PET-OMAD-S (machine-learned potential) gives wurtzite ZnS [P63mc] a cell volume of 76.91 Å³ and a number of formula units Z of 2.

r2SCAN+rVV10 predicts that Pb2RuI6 [P21/c, no. 14] has a unit cell volume of 614.3 Å³ and a number of formula units Z of 2.

DFT (r2SCAN) predicts that Zr2VO5(PO4) [C2/m, no. 12] has a unit-cell volume (52 atoms) of 728.5 Å³ and a volume per atom of 14.01 Å³.

DFT (r2SCAN) gives TiTaMnFe [P4mm] a unit-cell volume of 54.08 Å³, a number of formula units Z of 1 and a volume per atom of 13.52 Å³.

hybrid DFT (HSE06) predicts that BSi2P [I-42d, no. 122] has a unit-cell volume of 241.3 Å³ and a number of atoms in the cell of 16.

DFT (PBE) gives Ti4Fe2SiP2 [Amm2] a cell volume (Z = 2) of 241.7 Å³.

DFT (r2SCAN) gives CoGa4 [I4/mmm] a cell volume V of 166.8 Å³ and a number of atoms in the cell of 10.

r2SCAN+rVV10 predicts that InSiI5 [P21/m, no. 11] has a unit-cell volume (28 atoms) of 1189 Å³.